Computed values

formula	space group	system	method	remark	result
grossite (monocalcium dialuminate)	-	point defect Oᵢ	r2SCAN with HSE06 band edges	further charges may be stable	(0/-1) charge transition level above the VBM 2.50 eV; (0/-1) charge transition level below the CBM 3.32 eV; (-1/-2) charge transition level above the VBM 2.90 eV; (-1/-2) charge transition level below the CBM 2.92 eV
rhombohedral diantimony tritelluride	R3̄m	point defect O_Te, Wyckoff position 3a (0, 0, 0)	r2SCAN+rVV10 with HSE06 band edges	further charges may be stable	(0/-2) charge transition level above the VBM 0.19 eV; (0/-2) charge transition level below the CBM 0.25 eV
beta-dimagnesium silicate	-	point defect V_Si	r2SCAN with HSE06 band edges	further charges may be stable	(+2/+1) charge transition level above the VBM 0.85 eV; (+2/+1) charge transition level below the CBM 5.78 eV; (+1/0) charge transition level above the VBM 1.77 eV; (+1/0) charge transition level below the CBM 4.86 eV; (-3/-4) charge transition level above the VBM 4.24 eV; (-3/-4) charge transition level below the CBM 2.39 eV
monoclinic CuMgInTe₃	Cm	point defect V_In	r2SCAN+rVV10 with HSE06 band edges	-	(-2/-3) charge transition level above the VBM 1.18 eV; (-2/-3) charge transition level below the CBM 0.24 eV
monoclinic indium gallium zinc oxide (InGaZnO₄)	P2/m	(V_Zn–V_Zn) defect complex, ordered alloy structure	DFT-HSE06	v_Zn–v_Zn(-4) may not be converged; v_Zn–v_Zn can rearrange into a lower defect	(-3/-4) charge transition level above the VBM 2.24 eV; (-3/-4) charge transition level below the CBM 0.74 eV
delafossite CuScO2	R-3m	Sc on Cu's site	DFT-HSE06	-	(+2/+1) charge transition level above the VBM 1.97 eV; (+2/+1) charge transition level below the CBM 1.62 eV; (+1/0) charge transition level above the VBM 2.44 eV; (+1/0) charge transition level below the CBM 1.16 eV; (0/-1) charge transition level above the VBM 3.17 eV; (0/-1) charge transition level below the CBM 0.43 eV
triclinic NbSe₂Cl₂	P1̄	point defect V_Cl, site multiplicity 2, Wyckoff letter i, coordinates 0.42, 0.85, 0.22	r2SCAN+rVV10 with HSE06 band edges	-	(+1/0) charge transition level above the VBM 0.89 eV; (+1/0) charge transition level below the CBM 0.98 eV; (0/-1) charge transition level above the VBM 1.05 eV; (0/-1) charge transition level below the CBM 0.83 eV
rutile SnO2	P42/mnm	F on O's site next to In on Sn's site	DFT-HSE06	-	(+1/0) charge transition level above the VBM 0.25 eV; (+1/0) charge transition level below the CBM 2.60 eV